Computed values

| formula | space group | system | theory | remark | result |
|---|---|---|---|---|---|
| WIr2Zn | P4/mmm | - | r²SCAN | - | B0 272 GPa |
| Ba2Zn3Sn | Pmm2 | - | GGA-PBEsol | - | formation enthalpy -0.32 eV atom⁻¹ |
| LaZr₂Zn₉ | #166 | - | r²SCAN | - | net magnetization 0.13 T; spin polarization at EF -26 % |
| Mo2GaC MAX phase | P63/mmc | -1% biaxial strain in the (0001) plane | MACE-MPA-0 (machine-learned potential) | - | frequency of the lowest Γ-point optical mode (negative values denote imaginary frequencies) 58.08 cm^-1 |
| RuBi₄I₂ | #87 | - | r²SCAN + SOC | The undoped crystal's own electrons and holes change the coefficient by 10 μV/K or more up to 10¹⁹ per cm³ at 600 K and up to 10²⁰ at 900 K, and the second set's often at heavier doping and lower temperature too. Those values, of which some even have their sign reversed, hang on the gap, and on giving electrons and holes the same relaxation time. r2SCAN usually makes a gap too narrow. HSE06 gives these bands a gap of 0.83 eV | undoped conductivity σ along lattice vector a divided by scattering time τ at 600 K 0.033 ×10¹⁸ per Ω m s; undoped conductivity σ along lattice vector a divided by scattering time τ at 900 K 0.38 ×10¹⁸ per Ω m s; ratio of c-axis electrical conductivity to relaxation time at 600 K without doping 0.039 ×10¹⁸ per Ω m s; ratio of c-axis electrical conductivity to relaxation time at 900 K without doping 0.42 ×10¹⁸ per Ω m s |
| Ca₃Bi₄ | #63 | - | r²SCAN+rVV10 | - | Drude plasma energy ħΩ_p 1.98 eV; vF,rms 3.67 ×10⁵ m/s; ρ0 × λ 51.0 ×10⁻¹⁶ Ω m²; minimum plasma frequency 1.43 eV; plasma frequency along the direction where it is highest 2.33 eV; ρ0λ along the best axis 39.5 ×10⁻¹⁶ Ω m² |
| TiNbGaAl | #47 | biaxial ε∥ = +1%, (100) plane | GGA-PBEsol | - | frequency of the lowest Γ-point optical mode (negative values denote imaginary frequencies) 168.8 cm^-1 |
| FeSi-type RuSi | #198 | Ru-site Te (Te_Ru), 1-in-16 replacement | SCAN+rVV10 | doubtful: it includes the strain energy of another functional's geometry | substitutional energy 5.62 eV |
| MgNiB4 | Cmmm | - | r²SCAN | - | density of states at the Fermi level 0.30 per eV per atom |
| Fr₅PuO₆ | #12 | - | r²SCAN+rVV10 | - | formation energy relative to the convex hull 0.0 meV/atom; mass density 8.28 g/cc; energy of formation including the spin-orbit interaction -2.102 eV atom⁻¹ |
| NiCu₂ | #63 | - | r²SCAN | - | colour parameter L* 83; CIELAB a* (+ red, − green) 0.00; yellowness (b*) 3; colour coordinate C* (CIELAB) 3 |
| GeRuTe | #14 | at 300 kelvin | r²SCAN | - | cubic anharmonicity of the forces at classical thermal amplitudes as a percentage of the harmonic term 13; Γ_4ph as a percentage of Γ_total for heat-carrying phonons 3; Wigner coherence term as a percentage of total κL 1 |